Computed values

Formula & Symmetry & Functional & Conventional cell volume (Z = 2) [Å³] & Volume per atom [Å³] \\
\hline
Ga4 Mn1 & Im$\bar{3}$m & HSE06 & 181.4 & 18.14 \\